DFT results

a film of Cu2CdSiTe4(001) (I-42m) on NiO(100) (Fm-3m) was studied in r2SCAN+rVV10 with HSE06 band edges, where its band offset VBM(Cu2CdSiTe4) − VBM(NiO) equals 1.70 eV and its band offset CBM(Cu2CdSiTe4) − CBM(NiO) equals -1.79 eV.

Within r2SCAN+rVV10 with HSE06 band edges, P63mc KSnAs(10-10) on F-43m AlP(100) is found to have a band offset VBM(KSnAs) − VBM(AlP) of 1.93 eV and a band offset CBM(KSnAs) − CBM(AlP) of 0.527 eV.

Within r2SCAN+rVV10 with HSE06 band edges, a film of Pr2O3(0001) (P-3m1) on BAs(111)B (F-43m) (remark: 4f levels left out) is found to have a band offset VBM(Pr2O3) − VBM(BAs) of -2.99 eV and a band offset CBM(Pr2O3) − CBM(BAs) of 0.455 eV.

Within r2SCAN+rVV10 with HSE06 band edges, a film of InGaAs2(112) (P-4m2) [zincblende (110)] on WSe2(0001) (P6_3/mmc) is found to have a band offset VBM(InGaAs2) − VBM(WSe2) of 0.152 eV and a band offset CBM(InGaAs2) − CBM(WSe2) of -0.705 eV.